DFT results

Formula  Space group  Case  experimental value  Functional  Remark  Result
PbH₃BrClF  Pnma  -  -  r²SCAN+D3(BJ)  -  lowest q = 0 optical phonon frequency ν_opt (minus sign if imaginary) 13.93 cm^-1
eitelite Na₂MgC₂O₆  -  -  -  DFT (PBEsol)  -  lowest q = 0 optical phonon frequency ν_opt (minus sign if imaginary) 96.10 cm^-1; Tr(κ_L)/3 at 300 K 2.904 W/(m K); lattice thermal conductivity κ_⊥ (normal to c) at 300 K 3.202 W/(m K); κ_L along the c axis at 300 K 2.307 W/(m K); mean κ_lat of the monoisotopic crystal at T = 300 K 2.910 W/(m K)
Nb₂Ir₂In  P4/mbm  (100) surface plane, film 7.7 angstroms in thickness  -  DFT-LDA  doubtful: it includes the strain energy of another functional's geometry  surface energy per unit area 2.5 J/m^2
C₁₀H₈N₂O₈  P2₁/c  -  -  r²SCAN+SOC  -  valence-band spin splitting 0.00 meV; valence-band spin-splitting coefficient α 0.00 eV Å; conduction-band spin splitting Δ_c 0.00 meV; conduction-band spin-splitting constant α 0.00 eV Å
Nb₂MoS₆  C2/m  -  -  r²SCAN+rVV10  -  absolute value of eQV_zz/h at the niobium nucleus 49.0 MHz; maximum niobium nuclear quadrupole resonance (NQR) frequency 8.13 MHz
clinopyroxene ZnSiO₃  C2/c  (100) surface plane, half a layer of Zn termination above 2 O, from the bulk band edges  -  r2SCAN meta-GGA  -  surface IP 6.5 eV
Ag₂ZnMnO₄  P2/m  -  -  r²SCAN+U  -  average spin moment per Mn atom including induced moments 3 μB
FeTa2O6  P42/mnm  -  density = 7.9 g/cm³ (tapiolite)  r²SCAN+U  -  E above hull 0.0 meV/atom; density 8.15 g cm⁻³; formation energy with SOC -2.864 eV per atom